Crystal  Symmetry  Theory  Result
Au<sub>3</sub>Pd<sub>2</sub>Sr<sub>3</sub>  Cmcm  r2SCAN  energy above hull 26 meV/atom; cohesive energy 3.71 eV/atom; states at Fermi level 0.33 per eV per atom; unenhanced Sommerfeld coefficient 6.16 mJ/(mol K²); density 8.55 g/cm³; formation energy with spin-orbit coupling -0.721 eV/atom
HgPd<sub>5</sub>S  P4/mmm  r2SCAN  energy above hull 0.0 meV/atom; cohesive energy 3.66 eV/atom; states at Fermi level 0.33 per eV per atom; unenhanced Sommerfeld coefficient 5.53 mJ/(mol K²); density 11.44 g/cm³; formation energy with spin-orbit coupling -0.251 eV/atom
Pd<sub>14</sub>ScTa  P4/mmm  r2SCAN  energy above hull 35 meV/atom; cohesive energy 4.72 eV/atom; states at Fermi level 0.88 per eV per atom; unenhanced Sommerfeld coefficient 33.3 mJ/(mol K²); density 11.71 g/cm³; formation energy with spin-orbit coupling -0.378 eV/atom
Ag8P  I4/mmm  r2SCAN  energy above hull 95 meV/atom; cohesive energy 2.84 eV/atom; states at Fermi level 0.27 per eV per atom; unenhanced Sommerfeld coefficient 5.67 mJ/(mol K²); density 9.64 g/cm³
Sc3MgO  Cm  r2SCAN  energy above hull 56 meV/atom; cohesive energy 4.59 eV/atom; states at Fermi level 0.64 per eV per atom; unenhanced Sommerfeld coefficient 7.50 mJ/(mol K²); density 2.96 g/cm³
CrPd<sub>5</sub>Sb  P4/mmm  r2SCAN  energy above hull 25 meV/atom; cohesive energy 4.08 eV/atom; states at Fermi level 0.53 per eV per atom; unenhanced Sommerfeld coefficient 8.82 mJ/(mol K²); density 10.07 g/cm³; formation energy with spin-orbit coupling -0.284 eV/atom
AgCa<sub>3</sub>In<sub>12</sub>  P4/mmm  r2SCAN  energy above hull 49 meV/atom; cohesive energy 2.67 eV/atom; states at Fermi level 0.43 per eV per atom; unenhanced Sommerfeld coefficient 16.2 mJ/(mol K²); density 6.63 g/cm³
MoAlSb  I4mm  r2SCAN  energy above hull 87 meV/atom; cohesive energy 4.07 eV/atom; states at Fermi level 0.09 per eV per atom; unenhanced Sommerfeld coefficient 0.66 mJ/(mol K²); density 7.95 g/cm³; formation energy with spin-orbit coupling -0.142 eV/atom
CuRh<sub>5</sub>Sc<sub>6</sub>  Immm  r2SCAN  energy above hull 14 meV/atom; cohesive energy 5.53 eV/atom; states at Fermi level 0.49 per eV per atom; unenhanced Sommerfeld coefficient 13.9 mJ/(mol K²); density 7.06 g/cm³
UPH  P-6m2  r2SCAN  energy above hull 63 meV/atom; cohesive energy 4.67 eV/atom; states at Fermi level 0.06 per eV per atom; unenhanced Sommerfeld coefficient 0.42 mJ/(mol K²); density 9.37 g/cm³; formation energy with spin-orbit coupling -0.959 eV/atom
Ga<sub>2</sub>MgNi<sub>3</sub>  P6<sub>3</sub>/mmc  r2SCAN  energy above hull 6 meV/atom; cohesive energy 3.92 eV/atom; states at Fermi level 0.34 per eV per atom; unenhanced Sommerfeld coefficient 4.86 mJ/(mol K²); density 7.29 g/cm³
NbPd6Cu  P4/mmm  r2SCAN  energy above hull 1 meV/atom; cohesive energy 4.67 eV/atom; states at Fermi level 0.70 per eV per atom; unenhanced Sommerfeld coefficient 13.12 mJ/(mol K²); density 11.18 g/cm³
In<sub>2</sub>La<sub>2</sub>Sc  Immm  r2SCAN  energy above hull 60 meV/atom; cohesive energy 3.84 eV/atom; states at Fermi level 0.90 per eV per atom; unenhanced Sommerfeld coefficient 10.60 mJ/(mol K²); density 5.81 g/cm³
InSc<sub>8</sub>  I4/mmm  r2SCAN  energy above hull 73 meV/atom; cohesive energy 3.94 eV/atom; states at Fermi level 1.04 per eV per atom; unenhanced Sommerfeld coefficient 22.14 mJ/(mol K²); density 3.59 g/cm³
SrNi2RhGa4  R-3m  r2SCAN  energy above hull 77 meV/atom; cohesive energy 3.98 eV/atom; states at Fermi level 0.42 per eV per atom; unenhanced Sommerfeld coefficient 7.92 mJ/(mol K²); density 7.11 g/cm³
AgBa<sub>2</sub>Ge<sub>3</sub>  Fddd  r2SCAN  energy above hull 0.0 meV/atom; cohesive energy 3.72 eV/atom; states at Fermi level 0.06 per eV per atom; unenhanced Sommerfeld coefficient 0.84 mJ/(mol K²); density 5.92 g/cm³
Y8CAs3Te4  R-3m  r2SCAN+rVV10  energy above hull 22 meV/atom; cohesive energy 5.45 eV/atom; states at Fermi level 0.36 per eV per atom; unenhanced Sommerfeld coefficient 13.8 mJ/(mol K²); density 5.92 g/cm³; formation energy with spin-orbit coupling -1.593 eV/atom
B<sub>2</sub>InSc<sub>2</sub>  Cmmm  r2SCAN  energy above hull 98 meV/atom; cohesive energy 5.23 eV/atom; states at Fermi level 0.36 per eV per atom; unenhanced Sommerfeld coefficient 4.20 mJ/(mol K²); density 5.13 g/cm³
CoRh<sub>3</sub>V<sub>2</sub>  Cmmm  r2SCAN  energy above hull 17 meV/atom; cohesive energy 5.41 eV/atom; states at Fermi level 0.66 per eV per atom; unenhanced Sommerfeld coefficient 9.36 mJ/(mol K²); density 9.93 g/cm³
RhY<sub>3</sub>Zn<sub>2</sub>  Cmmm  r2SCAN  energy above hull 7 meV/atom; cohesive energy 4.02 eV/atom; states at Fermi level 0.55 per eV per atom; unenhanced Sommerfeld coefficient 7.80 mJ/(mol K²); density 6.40 g/cm³
AgAu<sub>2</sub>La  Fm-3m  r2SCAN  energy above hull 43 meV/atom; cohesive energy 4.03 eV/atom; states at Fermi level 0.36 per eV per atom; unenhanced Sommerfeld coefficient 3.40 mJ/(mol K²); density 11.76 g/cm³; formation energy with spin-orbit coupling -0.608 eV/atom
PdSn<sub>2</sub>Yb  Cmcm  r2SCAN  energy above hull 0.0 meV/atom; cohesive energy 3.86 eV/atom; states at Fermi level 0.49 per eV per atom; unenhanced Sommerfeld coefficient 4.64 mJ/(mol K²); density 9.46 g/cm³; formation energy with spin-orbit coupling -0.692 eV/atom
Ca<sub>3</sub>In<sub>3</sub>RuSn<sub>2</sub>  P-62m  r2SCAN  energy above hull 98 meV/atom; cohesive energy 3.39 eV/atom; states at Fermi level 0.64 per eV per atom; unenhanced Sommerfeld coefficient 13.59 mJ/(mol K²); density 5.88 g/cm³; formation energy with spin-orbit coupling -0.473 eV/atom
AgCa<sub>4</sub>Rh  P4/mmm  r2SCAN  energy above hull 88 meV/atom; cohesive energy 3.00 eV/atom; states at Fermi level 0.37 per eV per atom; unenhanced Sommerfeld coefficient 5.28 mJ/(mol K²); density 3.46 g/cm³
La<sub>5</sub>Sc  R32  r2SCAN  energy above hull 28 meV/atom; cohesive energy 3.92 eV/atom; states at Fermi level 1.10 per eV per atom; unenhanced Sommerfeld coefficient 15.60 mJ/(mol K²); density 5.77 g/cm³
AgIn<sub>3</sub>Zr<sub>4</sub>  I4/mmm  r2SCAN  energy above hull 25 meV/atom; cohesive energy 4.43 eV/atom; states at Fermi level 0.84 per eV per atom; unenhanced Sommerfeld coefficient 15.84 mJ/(mol K²); density 7.94 g/cm³
AlBa<sub>3</sub>Fe<sub>2</sub>O<sub>9</sub>  P-3m1  r2SCAN+U  energy above hull 118 meV/atom; states at Fermi level 0.40 per eV per atom; unenhanced Sommerfeld coefficient 14.2 mJ/(mol K²); density 6.24 g/cm³
K2Sc2Sb2S  I4/mmm  r2SCAN+rVV10  energy above hull 0.0 meV/atom; cohesive energy 3.95 eV/atom; states at Fermi level 0.18 per eV per atom; unenhanced Sommerfeld coefficient 2.87 mJ/(mol K²); density 3.51 g/cm³; formation energy with spin-orbit coupling -1.243 eV/atom
AlHfZn<sub>11</sub>  C2/m  r2SCAN  energy above hull 29 meV/atom; cohesive energy 2.10 eV/atom; states at Fermi level 0.22 per eV per atom; unenhanced Sommerfeld coefficient 6.6 mJ/(mol K²); density 8.07 g/cm³; formation energy with spin-orbit coupling -0.088 eV/atom
BaNiIrP2  I-4m2  r2SCAN  energy above hull 51 meV/atom; cohesive energy 5.01 eV/atom; states at Fermi level 0.67 per eV per atom; unenhanced Sommerfeld coefficient 7.90 mJ/(mol K²); density 7.74 g/cm³; formation energy with spin-orbit coupling -0.893 eV/atom
Fe<sub>2</sub>NiP  I-4  r2SCAN  energy above hull 26 meV/atom; cohesive energy 4.65 eV/atom; states at Fermi level 0.50 per eV per atom; unenhanced Sommerfeld coefficient 4.68 mJ/(mol K²); density 7.42 g/cm³
Co<sub>2</sub>Si<sub>4</sub>Zr<sub>3</sub>  C2/m  r2SCAN  energy above hull 40 meV/atom; cohesive energy 5.83 eV/atom; states at Fermi level 0.30 per eV per atom; unenhanced Sommerfeld coefficient 6.39 mJ/(mol K²); density 6.06 g/cm³